Compound  Symmetry  Case  Theory  Remark  Result
Y2TeO6  P212121  -  r2SCAN shifted to the HSE06 gap  -  onset of direct absorption at 1 per μm 5.64 eV; calculated onset above band gap 0.38 eV; onset of direct absorption at 10 per μm 6.00 eV; direct absorption at 589 nm 0.00 per μm; efficiency of an ideal solar cell 0.5 μm thick by direct absorption 0.0 %
ZrTi4N6  Cmcm  -  r2SCAN  -  bulk modulus 262 GPa
Li8N2Te  I41md  S on N's site  r2SCAN with HSE06 band edges  further charges may be stable  transition level above valence band (+1/0) 3.36 eV; transition level below conduction band (+1/0) 0.03 eV
Gd3ScN  Pm-3m  -  r2SCAN  -  density of states within about 0.2 eV of the Fermi level 0.759 states/eV per atom; spin polarisation near the Fermi level 43.82 %; shear modulus (Hill average) 41.75 GPa; Young's modulus (Hill average) 104.6 GPa; elastic constant C11 112.5 GPa; elastic constant C12 49.26 GPa
CuAu-type CuInS2  -  Co_In center, 1/8 substitution  BEEF-vdW  doubtful: the moment doesn't fit the electron count, so bands are partly filled on this k-mesh  net spin moment of the cell 2.888 μB; largest spin moment on one atom 2.132 μB
Sc2Rh5AlB2  P4/mbm  -  r2SCAN  -  shear modulus 108 GPa; Young's modulus 276 GPa; Poisson ratio 0.28; density 8.29 g/cm³; hydrostatic bulk modulus 210 GPa; universal anisotropy index 0.06
ThCN  C2/m  -  r2SCAN + SOC  -  r2SCAN gap with the coupling 1.56 eV
Li2Mg2RhPdZn2  P-4m2  -  r2SCAN  -  resistivity times mean free path along worst axis 11.3 ×10⁻¹⁶ Ω m²
K2PbNpS4  P2/m  -  r2SCAN+rVV10  -  nearest neighbours (Np–S) 2.67 Å; nearest neighbours (Pb–S) 2.94 Å; nearest neighbours (K–S) 3.10 Å
Ba4US6  R-3c  -  r2SCAN+rVV10  -  distance to the next valence band of its spin 0.19 eV
Ca2PdCu3Sb4  P-4m2  -  r2SCAN  -  states at Fermi level with spin-orbit coupling 0.34 per eV per atom
NiCu(010)  Pmmn  terminated by NiCu over NiCu  r2SCAN  -  tensile surface stress averaged over directions 2.2 N/m